Simulation summary

At the DFT (PBE) level, Hg4Sn2S5Te (space group P3m1) shows a cell volume V of 284.3 Å³, a number of atoms in the cell of 12 and a volume per atom of 23.69 Å³.

According to r2SCAN+SOC, WMo2 (space group P-1) has a volume of the conventional unit cell of 94.43 Å³ and a number of atoms in the cell of 6.

At the r2SCAN meta-GGA level, Ir2Au5 (space group C2/m) shows a cell volume V (14 atoms) of 232.5 Å³.

According to DFT (PBEsol), NaCa3Ni2Co2N4 (space group Cmm2) has a conventional cell volume (Z = 2) of 342.7 Å³.

At the optB88-vdW level, HgAsP (space group Cm) shows a unit cell volume of 158.8 Å³ and a number of atoms in the cell of 6.

According to MACE-MPA-0 (machine-learned potential), VOF (space group R-3m) has a conventional cell volume (hexagonal axes) of 183.9 Å³, a number of formula units Z of 6 and a volume per atom of 10.22 Å³.

According to MACE-MPA-0 (machine-learned potential), Ca7Pd2Au2 (space group Imm2) has a cell volume V of 623.3 Å³, a number of formula units Z of 2 and a volume per atom of 28.33 Å³.

At the r2SCAN meta-GGA level, BaInGaH (space group P3m1) shows a unit cell volume of 94.88 Å³ and a number of formula units Z of 1.

At the vdW-DF-cx level, tetrafluorosilane (SiF4) (space group C2/c) shows a unit cell volume (Z = 4) of 248.5 Å³ and a volume per atom of 12.43 Å³.

At the r2SCAN+rVV10 level, Pb2CdI6 (space group P-31m) shows a cell volume V of 365.4 Å³ and a number of atoms in the cell of 9.

At the optB86b-vdW level, RhAgCu4 (space group F-43m) shows a conventional cell volume of 311.0 Å³ and a number of formula units Z of 4.

At the vdW-DF3-opt2 level, TaZn3 (space group P4/mmm) shows a volume of the unit cell of 58.75 Å³ and a number of atoms in the cell of 4.